Calculated properties

According to r²SCAN, the Ta-W-Mn compound Ta3WMn4 (space group Pmmm) has a nearest neighbours (W–Mn) of 2.58 Å and a nearest neighbours (Ta–Mn) of 2.61 Å.
According to r²SCAN, the Sc-Pt-In compound Sc4Pt2In (space group P63/mmc) has a nearest neighbours (Sc–Pt) of 2.70 Å and a nearest neighbours (Sc–In) of 2.76 Å.
At the r2SCAN+rVV10 level, C10H10Cl6OZr (space group P-1) shows a nearest neighbours (H–C) of 1.08 Å, a nearest neighbours (C–O) of 1.25 Å, a nearest neighbours (C–C) of 1.38 Å, a nearest neighbours (C–Cl) of 1.77 Å, a nearest neighbours (Zr–O) of 2.09 Å and a nearest neighbours (Zr–Cl) of 2.37 Å.
At the r2SCAN+rVV10 level, PaOTeBr (space group R3m) shows a nearest neighbours (Pa–O) of 2.25 Å, a nearest neighbours (O–Br) of 3.01 Å and a nearest neighbours (Pa–Te) of 3.10 Å.
According to r2SCAN+U, lammerite (As2Cu3O8) (space group P21/c) has a nearest neighbours (As–O) of 1.67 Å and a nearest neighbours (Cu–O) of 1.92 Å.
According to r²SCAN, the Ti-Cu-Zn compound TiCu2Zn (space group Fm-3m) has a nearest neighbours (Cu–Zn) of 2.57 Å and a nearest neighbours (Ti–Cu) of 2.57 Å.
At the r2SCAN+rVV10 level, the potassium indium tin chloride KIn2Sn2Cl7 (space group Imm2) shows a nearest neighbours (Sn–Cl) of 2.54 Å, a nearest neighbours (In–Cl) of 2.82 Å and a nearest neighbours (K–Cl) of 3.33 Å.
At the r2SCAN+rVV10 level, C6H14CuO8 (space group P21/c) shows a nearest neighbours (H–O) of 0.99 Å, a nearest neighbours (H–C) of 1.09 Å, a nearest neighbours (C–O) of 1.26 Å and a nearest neighbours (Cu–O) of 1.96 Å.
According to r²SCAN, the Ca-Rh-Ga compound Ca3Rh4Ga4 (space group I-43m) has a nearest neighbours (Rh–Ga) of 2.37 Å and a nearest neighbours (Ca–Ga) of 3.11 Å.
According to r2SCAN+rVV10, Nb3InBi5 (space group P6/mmm) has a nearest neighbours (Nb–Bi) of 2.90 Å, a nearest neighbours (Nb–Nb) of 2.90 Å and a nearest neighbours (In–Bi) of 3.86 Å.
According to r²SCAN, Cu3Na5O16P4 (space group P-1) has a nearest neighbours (P–O) of 1.50 Å, a nearest neighbours (Cu–O) of 1.90 Å and a nearest neighbours (Na–O) of 2.22 Å.
At the r²SCAN level, Rh5Cu (space group Cm) shows a nearest neighbours (Rh–Cu) of 2.64 Å and a nearest neighbours (Rh–Rh) of 2.64 Å.
According to r2SCAN+rVV10, the cesium silver copper chloride Cs2AgCuCl4 (space group Fddd) has a nearest neighbours (Cu–Cl) of 2.38 Å, a nearest neighbours (Ag–Cl) of 2.55 Å and a nearest neighbours (Cs–Cl) of 3.36 Å.
At the r²SCAN level, Ge3La2PRh4 (space group P-4m2) shows a nearest neighbours (Rh–Ge) of 2.43 Å, a nearest neighbours (Rh–P) of 2.43 Å and a nearest neighbours (La–Ge) of 3.19 Å.
According to r²SCAN, the La-Zn-Al compound LaZn11Al (space group C2/m) has a nearest neighbours (Zn–Zn) of 2.54 Å, a nearest neighbours (Zn–Al) of 2.61 Å and a nearest neighbours (La–Zn) of 3.18 Å.
At the r²SCAN level, the Mg-Sn compound Mg8Sn (space group I4/mmm) shows a nearest neighbours (Mg–Mg) of 3.16 Å and a nearest neighbours (Mg–Sn) of 3.16 Å.
According to r2SCAN+rVV10, C16H28Cu4I4N4O2S2 (space group P-1) has a nearest neighbours (Cu–I) of 2.60 Å.
At the r2SCAN+rVV10 level, C26H24Cl2FeN8O10S2 (space group P-1) shows a nearest neighbours (O–H) of 0.99 Å, a nearest neighbours (C–H) of 1.08 Å, a nearest neighbours (C–N) of 1.31 Å, a nearest neighbours (O–Cl) of 1.44 Å, a nearest neighbours (C–S) of 1.71 Å and a nearest neighbours (Fe–N) of 1.95 Å.
At the r2SCAN+rVV10 level, C11H21N3 (space group Cc) shows a nearest neighbours (H–N) of 1.01 Å, a nearest neighbours (C–H) of 1.09 Å, a nearest neighbours (C–N) of 1.30 Å and a nearest neighbours (C–C) of 1.35 Å.
According to r2SCAN+U, the lanthanum copper manganese oxide La4CuMn3O12 (space group P-1) has a nearest neighbours (Mn–O) of 1.92 Å, a nearest neighbours (Cu–O) of 2.04 Å and a nearest neighbours (La–O) of 2.41 Å.
According to r2SCAN+U, Sr2Co(PO4)2 (space group P21/c) has a nearest neighbours (P–O) of 1.52 Å, a nearest neighbours (Co–O) of 2.03 Å and a nearest neighbours (Sr–O) of 2.44 Å.
According to r2SCAN+U, the cesium potassium plutonium oxide Cs2KPu3O12 (space group R-3m) has a nearest neighbours (Pu–O) of 1.79 Å, a nearest neighbours (K–O) of 2.91 Å and a nearest neighbours (Cs–O) of 3.08 Å.
According to r²SCAN, AsFO2Pb (space group Cmcm) has a nearest neighbours (As–O) of 1.90 Å, a nearest neighbours (Pb–O) of 2.57 Å and a nearest neighbours (Pb–F) of 2.73 Å.
At the r²SCAN level, B2CLuNi2 (space group I4/mmm) shows a nearest neighbours (B–C) of 1.49 Å, a nearest neighbours (Ni–B) of 2.07 Å and a nearest neighbours (Lu–C) of 2.43 Å.
According to r²SCAN, the strontium ruthenium gallium carbide SrRu2Ga2C (space group P4/mmm) has a nearest neighbours (Ru–C) of 2.05 Å, a nearest neighbours (Ru–Ga) of 2.58 Å and a nearest neighbours (Sr–C) of 2.88 Å.
At the r²SCAN level, MgV2O6 (space group P21) shows a nearest neighbours (V–O) of 1.61 Å and a nearest neighbours (Mg–O) of 2.01 Å.
According to r²SCAN, CsKO5Rb2Sb2 (space group Cm) has a nearest neighbours (Sb–O) of 1.91 Å, a nearest neighbours (K–O) of 2.65 Å, a nearest neighbours (Rb–O) of 2.89 Å and a nearest neighbours (Cs–O) of 3.07 Å.
At the r2SCAN+rVV10 level, the rubidium copper chloride Rb2CuCl4 (space group P4/mmm) shows a nearest neighbours (Cu–Cl) of 2.27 Å and a nearest neighbours (Rb–Cl) of 3.33 Å.
At the r²SCAN level, the palladium arsenide PdAs2 (space group C2/c) shows a nearest neighbours (Pd–As) of 2.44 Å.
At the r²SCAN level, the Zn-In compound ZnIn5 (space group Cmmm) shows a nearest neighbours (Zn–In) of 2.85 Å and a nearest neighbours (In–In) of 3.22 Å.
According to r²SCAN, the Sr-Ga-Al compound Sr3Ga2Al4 (space group P-6m2) has a nearest neighbours (Al–Al) of 2.57 Å, a nearest neighbours (Ga–Al) of 2.57 Å, a nearest neighbours (Ga–Ga) of 2.57 Å, a nearest neighbours (Sr–Ga) of 3.46 Å and a nearest neighbours (Sr–Al) of 3.49 Å.
At the r2SCAN+U level, the barium cerium iron oxide Ba2CeFeO6 (space group Fm-3m) shows a nearest neighbours (Fe–O) of 1.97 Å, a nearest neighbours (Ce–O) of 2.21 Å and a nearest neighbours (Ba–O) of 2.96 Å.